Calculated properties

Crystal & Space group & System & Functional & Remark & Magnetic ions' share of the states at the poorer edge of the gap by DMFT, taken as 0 if there is no gap or a wide band sets it [%] \\
\hline
Y$_{2}$Cr$_{2}$C$_{3}$ & C2/m, no. 12 & double counting: fixed, bands: r2scan, kelvin: 600 & r2SCAN+DMFT at 600 K with a fixed double counting & - & 0.00 \\
K2NiF4-type distrontium ruthenate & - & double counting: following, bands: pbesol, kelvin: 300 & PBEsol+DMFT at 300 K & - & 0.00 \\
Cr2Th3N6 & I4/mmm & - & r2SCAN+DMFT at 600 K & - & 0.00 \\
BaLaTaVO$_{6}$ & P1, no. 1 & double counting: following, kelvin: 600 & r2SCAN+DMFT at 600 K & - & 4 \\
FeIr$_{3}$ & Pm-3m, no. 221 & u: 6.8, j: 0.88, double counting: fixed, bands: r2scan, kelvin: 600 & r2SCAN+DMFT at 600 K with U = 6.8 eV, J = 0.88 eV and a fixed double counting & - & 0.00 \\
Tb2FeNiSi2 & Pmn21 & double counting: fixed, kelvin: 600 & PBEsol+DMFT at 600 K with a fixed double counting & 4f levels left out & 0.00 \\
LiIr$_{2}$O$_{6}$ & P4$_{2}$/mnm, no. 136 & double counting: following, bands: pbesol, kelvin: 600 & PBEsol+DMFT at 600 K & - & 0.00 \\
LaMn2Si2 & I4/mmm & double counting: fixed, bands: pbesol, kelvin: 600 & PBEsol+DMFT at 600 K with a fixed double counting & - & 0.00 \\